Computed values

Calculations on pyrochlore Pt2Nd2O7 (331) (O-terminated, with 2 Pt (out of NdPt3), O and O beneath) with r2SCAN yield a workfunction of 5.48 eV. Calculations on θ-Al45Cr7 (001) (terminated by a half layer of Al, with Al and Al beneath) with r2SCAN yield a workfunction of 4.15 eV. Calculations on V2TiC2 (0001) in R-3m with r2SCAN yield a workfunction of 4.65 eV. Calculations on Heusler TiCo2Ge (110) with r2SCAN yield a workfunction of 4.38 eV. Calculations on AuMg2Ca (100) in Cmcm (AuMg2Ca-terminated, with AuMg2Ca beneath) with r2SCAN yield a workfunction of 3.33 eV. Calculations on Fe4TiSc (100) in F-43m (Sc-terminated, with 2 Fe beneath) with r2SCAN yield a workfunction of 3.17 eV. With r2SCAN, we obtain for Mn3VNb2 (11-23) in R-3m a workfunction of 4.16 eV. Calculations on BiInTi6 (221) in Pm-3 with r2SCAN yield a workfunction of 3.79 eV. With r2SCAN, we obtain for the (100) surface of CaIrIn4 in Pmma (ending in half a plane of In over In and CaIrIn) a workfunction of 4.13 eV. Calculations on AlNb4C3 (10-11) in P6_3/mmc (terminated by Al (out of NbAl), with Nb (out of NbAl), Nb, C (out of NbC) and Nb beneath) with r2SCAN yield a workfunction of 4.30 eV. Calculations on SnBa3O (011) in Imma (terminated by a half layer of Ba, with O beneath) with r2SCAN+rVV10 yield a workfunction of 2.24 eV. Calculations on CoReTb (101) in Imma with r2SCAN yield a workfunction of 2.54 eV. Calculations on La2BC (401) in C2/m with r2SCAN yield a workfunction of 2.71 eV. With r2SCAN, we obtain for Au3SrBa4 (100) in Cc (Ba-terminated, with Au beneath) a workfunction of 2.26 eV. With r2SCAN, we obtain for Sn2Au2Ba (001) in P4/nmm (Ba-terminated, with Sn beneath) a workfunction of 1.87 eV. Calculations on the (102) surface of Ca3YPt4 in I4/mmm with r2SCAN yield a workfunction of 3.29 eV. Calculations on the (100) surface of In4PAs2Sb in I-42m (15.4 Å film) with LDA (remark: doubtful) yield a workfunction of 4.60 eV. With r2SCAN, we obtain for Pd7Mn3 (100) in Cmmm a workfunction of 4.54 eV. Calculations on the (11-1) surface of MoMnC in P21/c with r2SCAN yield a workfunction of 3.88 eV. With r2SCAN, we obtain for Sc6C2NS3 (131) in C2/m (terminated by 3 Sc, with C2NS3 beneath) a workfunction of 3.11 eV. With PBEsol, we obtain for MoTi3C3 (010) in Cmcm a workfunction of 4.11 eV. With r2SCAN, we obtain for Sn2Pd3Au2 (100) in C2/m (9.0 Å slab) a workfunction of 4.61 eV. With r2SCAN, we obtain for Fe3Y4B6 (110) in C2/m (terminated by a half layer of Y, with 2 B and Y beneath) a workfunction of 2.89 eV. Calculations on Sc3SeS2 (100) in Immm (5.5 Å slab) with HSE06 yield a workfunction of 2.72 eV.